Simulation summary

Crystal, Symmetry, Method, Remark, Total magnetic moment per formula unit [μB]
Ba2MnO2Cl2, I4/mmm, LDA+U, not the ground state, 5.00
Mo3O5, #15, r2SCAN+U, -, 0.00
RaPH, P4/nmm, r2SCAN, -, 0.00
RbNaSe, #129, r2SCAN+rVV10, -, 0.00
FePt2AuO6, #65, r2SCAN+U, -, 0.00
Ti5C4N, Cmcm, r2SCAN, -, 0.00
Cs2H(NH2), #52, HSE06, -, 0.00
MnS2, #186, LDA, other calculations of this phase find no net moment, 2.65
marcasite FeTe2, Pnnm, r2SCAN+rVV10, -, 0.00
CeHg3, #194, r2SCAN, other calculations of this phase find no net moment, 1.23
K2CoH5, #123, r2SCAN, -, 0.00
SrAs2, #139, r2SCAN+rVV10, -, 0.00